Calculated properties

Compound	Space group	Theory	Result
Mg2SnTiO6	Pmm2	DFT (PBEsol)	conventional cell volume 131.0 Å³; number of formula units Z 1; volume per atom 13.10 Å³
trigonal YTlGeBr<sub>6</sub>	P312	HSE06 hybrid DFT	cell volume V (Z = 1) 336.6 Å³
monoclinic K<sub>2</sub>NbCl<sub>4</sub>F<sub>2</sub>	C2/m	r2SCAN+rVV10	unit-cell volume 419.2 Å³; number of atoms in the cell 18; volume per atom 23.29 Å³
tetragonal GaN	P4<sub>2</sub>/mnm	DFT (PBEsol)	unit cell volume 95.24 Å³; number of atoms in the cell 8; volume per atom 11.91 Å³
BaCrP2O7	P-1	r2SCAN+U	unit cell volume 290.6 Å³; number of atoms in the cell 22
orthorhombic Sc<sub>2</sub>CuN	Cmcm	r2SCAN meta-GGA	conventional cell volume (Z = 4) 229.9 Å³
Sc2Ge2Se2S3	P3m1	DFT-LDA	cell volume V (9 atoms) 183.9 Å³; volume per atom 20.43 Å³
orthorhombic Sc<sub>4</sub>InN<sub>5</sub>	Immm	r2SCAN+rVV10	unit-cell volume 231.2 Å³; number of formula units Z 2; volume per atom 11.56 Å³